SevenNet-0 (machine-learned potential) gives Mn3Mo (Immm, #71) (remark: doubtful: it relaxed to a cell whose proportions differ from the given one's by over 8%) a unit cell volume of 97.44 Å³, a number of formula units Z of 2 and a volume per atom of 12.18 Å³.
PET-OMAD-S+D3(BJ) (machine-learned potential) gives Al2Se3 (P6_1, #169) a cell volume V of 685.7 Å³, a number of formula units Z of 6 and a volume per atom of 22.86 Å³.
r²SCAN+rVV10 gives KNaSe (P4/nmm, #129) a unit-cell volume (Z = 2) of 169.7 Å³.
GGA-PBEsol predicts that Ba2Zn7In (P-4m2, #115) has a volume of the unit cell of 220.0 Å³, a number of formula units Z of 1 and a volume per atom of 22.00 Å³.
GGA-PBEsol predicts that Al2AsSb (R3m, #160) has a unit-cell volume (hexagonal axes) of 312.5 Å³ and a number of formula units Z of 3.
mBEEF predicts that Co2TaAl (P4/mmm, #123) has a cell volume V of 49.21 Å³, a number of atoms in the cell of 4 and a volume per atom of 12.30 Å³.
GGA-PBEsol predicts that Fe8GaC4 (I4/m) has a unit cell volume (26 atoms) of 245.2 Å³.
PET-OMat-S (machine-learned potential) gives A15 V3Ga a unit-cell volume (8 atoms) of 109.7 Å³ and a volume per atom of 13.71 Å³.
GGA-PBE gives ordered Ga0.4Al0.6As0.8Sb0.2 (R3m, #160) a cell volume V (hexagonal axes) of 749.8 Å³ and a number of atoms in the cell of 30.
r²SCAN gives Ta6FeSb2 (P-62m, #189) a unit cell volume of 161.1 Å³ and a number of formula units Z of 1.
r²SCAN+rVV10 predicts that C8H14F2O5 (P-1, #2) has a cell volume V of 479.1 Å³, a number of formula units Z of 2 and a volume per atom of 8.260 Å³.
r²SCAN predicts that wolframite-type ScTaO4 (P2/c) has a unit-cell volume of 139.7 Å³, a number of formula units Z of 2 and a volume per atom of 11.64 Å³.